Computed values

InYSeS [P-6m2]; r2SCAN+rVV10 and r2SCAN; frequency of the most intense Raman mode: 200 cm-1; integrated intensity of the strongest Raman line as a percentage of the total: 80; scattering efficiency of the strongest Raman line: 2100 ×10⁻⁹ per cm per sr; combined scattering efficiency of all Raman-active modes: 2600 ×10⁻⁹ per cm per sr; orientationally averaged clamped-ion permittivity: 8.17
thortveitite-type Sc2Ge2O7 [C2/m]; DFT-r2SCAN; frequency of the most intense Raman mode: 827 cm-1; integrated intensity of the strongest Raman line as a percentage of the total: 14; scattering efficiency of the strongest Raman line: 54 ×10⁻⁹ per cm per sr; combined scattering efficiency of all Raman-active modes: 380 ×10⁻⁹ per cm per sr; orientationally averaged clamped-ion permittivity: 3.58
catamarcaite (Cu6GeWS8); DFT-r2SCAN; frequency of the most intense Raman mode: 336 cm-1; integrated intensity of the strongest Raman line as a percentage of the total: 43; scattering efficiency of the strongest Raman line: 7100 ×10⁻⁹ per cm per sr; combined scattering efficiency of all Raman-active modes: 17000 ×10⁻⁹ per cm per sr; orientationally averaged clamped-ion permittivity: 7.17
ZnBeSe2 [Cm]; DFT-r2SCAN; frequency of the most intense Raman mode: 185 cm-1; integrated intensity of the strongest Raman line as a percentage of the total: 29; scattering efficiency of the strongest Raman line: 160 ×10⁻⁹ per cm per sr; combined scattering efficiency of all Raman-active modes: 550 ×10⁻⁹ per cm per sr; orientationally averaged clamped-ion permittivity: 5.99
C15 Pd2Ca [Fd-3m]; DFT-r2SCAN; frequency of the most intense Raman mode: 200 cm-1
Ga4CaO7 [Pmn21]; DFT-r2SCAN; frequency of the most intense Raman mode: 200 cm-1; integrated intensity of the strongest Raman line as a percentage of the total: 15; scattering efficiency of the strongest Raman line: 49 ×10⁻⁹ per cm per sr; combined scattering efficiency of all Raman-active modes: 330 ×10⁻⁹ per cm per sr; orientationally averaged clamped-ion permittivity: 3.09
Mg2SrBa3Si4O14 [Cm]; DFT-r2SCAN; frequency of the most intense Raman mode: 890 cm-1; integrated intensity of the strongest Raman line as a percentage of the total: 19; scattering efficiency of the strongest Raman line: 15 ×10⁻⁹ per cm per sr; combined scattering efficiency of all Raman-active modes: 79 ×10⁻⁹ per cm per sr; orientationally averaged clamped-ion permittivity: 2.80
CsSiP2O7F [P21]; DFT-r2SCAN; frequency of the most intense Raman mode: 500 cm-1; integrated intensity of the strongest Raman line as a percentage of the total: 7; scattering efficiency of the strongest Raman line: 8.3 ×10⁻⁹ per cm per sr; combined scattering efficiency of all Raman-active modes: 110 ×10⁻⁹ per cm per sr; orientationally averaged clamped-ion permittivity: 2.35
TiMg3BaN4 [Cm]; DFT-r2SCAN; frequency of the most intense Raman mode: 751 cm-1; integrated intensity of the strongest Raman line as a percentage of the total: 16; scattering efficiency of the strongest Raman line: 300 ×10⁻⁹ per cm per sr; combined scattering efficiency of all Raman-active modes: 1900 ×10⁻⁹ per cm per sr; orientationally averaged clamped-ion permittivity: 5.87
enargite-type Cu3PS4; DFT-r2SCAN; frequency of the most intense Raman mode: 370 cm-1; integrated intensity of the strongest Raman line as a percentage of the total: 48; scattering efficiency of the strongest Raman line: 14000 ×10⁻⁹ per cm per sr; combined scattering efficiency of all Raman-active modes: 29000 ×10⁻⁹ per cm per sr; orientationally averaged clamped-ion permittivity: 8.65
hexagonal SmPO4; DFT-r2SCAN; frequency of the most intense Raman mode: 1002 cm-1; integrated intensity of the strongest Raman line as a percentage of the total: 27; scattering efficiency of the strongest Raman line: 43 ×10⁻⁹ per cm per sr; combined scattering efficiency of all Raman-active modes: 160 ×10⁻⁹ per cm per sr; orientationally averaged clamped-ion permittivity: 2.78
La4Ga6O15 [Ima2]; DFT-r2SCAN; frequency of the most intense Raman mode: 523 cm-1; integrated intensity of the strongest Raman line as a percentage of the total: 7; scattering efficiency of the strongest Raman line: 24 ×10⁻⁹ per cm per sr; combined scattering efficiency of all Raman-active modes: 360 ×10⁻⁹ per cm per sr; orientationally averaged clamped-ion permittivity: 3.85
SrO3 [Aea2]; DFT-r2SCAN; frequency of the most intense Raman mode: 917 cm-1; integrated intensity of the strongest Raman line as a percentage of the total: 25; scattering efficiency of the strongest Raman line: 93 ×10⁻⁹ per cm per sr; combined scattering efficiency of all Raman-active modes: 370 ×10⁻⁹ per cm per sr; orientationally averaged clamped-ion permittivity: 2.86
AlMnSi [I4mm]; DFT-r2SCAN; frequency of the most intense Raman mode: 512 cm-1; integrated intensity of the strongest Raman line as a percentage of the total: 89; scattering efficiency of the strongest Raman line: 3400 ×10⁻⁹ per cm per sr; combined scattering efficiency of all Raman-active modes: 3800 ×10⁻⁹ per cm per sr; orientationally averaged clamped-ion permittivity: 19.04
BaSeF [C2/m]; r2SCAN+rVV10 and r2SCAN; frequency of the most intense Raman mode: 288 cm-1; integrated intensity of the strongest Raman line as a percentage of the total: 28; scattering efficiency of the strongest Raman line: 140 ×10⁻⁹ per cm per sr; combined scattering efficiency of all Raman-active modes: 500 ×10⁻⁹ per cm per sr; orientationally averaged clamped-ion permittivity: 3.94